First-principles data

K2PtCl6-type ZrRb2I6 was studied in r²SCAN+rVV10, where its volume of the unit cell (Z = 4) equals 1518 Å³ and its volume per atom equals 42.17 Å³. Within SevenNet-0 (machine-learned potential), Nb2S5 (I4/mmm) is found to have a volume of the conventional unit cell of 482.9 Å³ and a number of formula units Z of 2. Within PBEsol, MoWO6 (Imma) is found to have a unit cell volume of 446.3 Å³ and a number of formula units Z of 4. Within LDA, gallium(II) sulfide (GaS) (P6_3mc) is found to have a volume of the conventional unit cell (16 atoms) of 332.4 Å³ and a volume per atom of 20.78 Å³. SnZr3N (Cmcm) was studied in MACE-MPA-0 (machine-learned potential), where its cell volume V (Z = 4) equals 365.5 Å³. Ni2MnCo7 (P3m1) was studied in r²SCAN, where its unit cell volume (10 atoms) equals 109.9 Å³ and its volume per atom equals 10.99 Å³. Within HISS, In5GaAs2P2Sb2 (C2) is found to have a unit cell volume (Z = 2) of 670.3 Å³. CeTh2O4Se2 (I4/mmm) was studied in r²SCAN, where its conventional cell volume (Z = 2) equals 311.8 Å³ and its volume per atom equals 17.32 Å³. IrPaSi2 (Cmcm) was studied in r²SCAN, where its volume of the conventional unit cell equals 282.6 Å³, its number of formula units Z equals 4 and its volume per atom equals 17.66 Å³. Within r²SCAN, Ag2RhMg3 (P-3m1) is found to have a cell volume of 200.6 Å³ and a number of formula units Z of 2. MgAgLaTeO6 (P2_1) was studied in r²SCAN, where its unit-cell volume equals 245.0 Å³ and its number of formula units Z equals 2. VNbO4 (C2/m) was studied in r²SCAN+U, where its volume of the conventional unit cell equals 307.2 Å³, its number of formula units Z equals 4 and its volume per atom equals 12.80 Å³. CoFe5HfSc2 (P-3m1) was studied in r²SCAN, where its conventional cell volume equals 259.9 Å³ and its number of atoms in the cell equals 18. Within HSE12s, Sr2Ni2Si5Ge (Amm2) is found to have a volume of the conventional unit cell (20 atoms) of 343.3 Å³. Within PBEsol, Nb3B4 (Immm) is found to have a unit-cell volume (Z = 2) of 144.1 Å³. Within PBE, UMnC2 (Pnma) is found to have a unit cell volume of 182.1 Å³, a number of atoms in the cell of 16 and a volume per atom of 11.38 Å³. Zr2N (P4_2/mnm) was studied in r²SCAN, where its volume of the unit cell equals 96.91 Å³ and its number of atoms in the cell equals 6. Within PET-MAD-S 1.6 (machine-learned potential), TiMo2Si2C5 (P3m1) is found to have a unit cell volume of 117.8 Å³ and a number of formula units Z of 1. alpha-zinc pyrovanadate (C2/c) was studied in r²SCANh, where its unit cell volume (44 atoms) equals 576.4 Å³. Within PBEsol, B2 RhMn is found to have a cell volume of 26.70 Å³ and a number of atoms in the cell of 2. Within r²SCAN, Ta36InSi17C18 (P-6m2) is found to have a volume of the unit cell of 992.2 Å³, a number of formula units Z of 1 and a volume per atom of 13.78 Å³. Within PET-MAD-S 1.6 (machine-learned potential), KHgCl3 (Pm-3m) is found to have a volume of the conventional unit cell (Z = 1) of 146.1 Å³ and a volume per atom of 29.22 Å³. Within r²SCAN+U+rVV10, MoCoTeO6 (P2_12_12) is found to have a unit cell volume (18 atoms) of 231.1 Å³. MgO (F-43m) was studied in PBE, where its unit cell volume equals 98.23 Å³ and its number of atoms in the cell equals 8.